Sr2Ag2MnO2Se2 (I4/mmm) was studied in r²SCAN, where its cell volume (18 atoms) equals 336.7 Å³. MgNiAl5 (P4/mmm) was studied in r²SCAN, where its cell volume (Z = 11) equals 1247 Å³ and its volume per atom equals 16.20 Å³. C18H10CrN2O6 (P-1) was studied in r2SCAN+rVV10, where its cell volume (Z = 2) equals 805.9 Å³. Within SevenNet-l3i5 (machine-learned potential), chromium disulfide (CrS2) (Pnnm) (remark: doubtful: it relaxed to a cell whose proportions differ from the given one's by over 8%) is found to have a cell volume (6 atoms) of 93.41 Å³ and a volume per atom of 15.57 Å³. Within r2SCAN+U, LaUO2Cl2 (P4mm) is found to have a cell volume of 115.4 Å³ and a number of formula units Z of 1. Within WC, BaSr (P6_3/mmc) is found to have a cell volume of 220.9 Å³, a number of formula units Z of 2 and a volume per atom of 55.22 Å³. Within PET-OMat-S (machine-learned potential), La3IrCuNiAl3 (P-62m) is found to have a cell volume (Z = 2) of 379.5 Å³ and a volume per atom of 21.08 Å³. Ba2Pd6GeB (R-3m) was studied in r²SCAN, where its cell volume (hexagonal axes) equals 583.2 Å³ and its number of atoms in the cell equals 30. Within DFT-LDA, KBaSeCl (P4/mmm) is found to have a cell volume of 127.2 Å³ and a number of atoms in the cell of 4. rock-salt scandium phosphide (Fm-3m) was studied in GGA-PBEsol, where its cell volume (Z = 4) equals 144.8 Å³. Y3MgRh2 (P4/mmm) was studied in r²SCAN, where its cell volume equals 135.7 Å³ and its number of atoms in the cell equals 6. Within r²SCAN, W7ReSi4 (P4mm) is found to have a cell volume of 174.5 Å³ and a number of formula units Z of 1.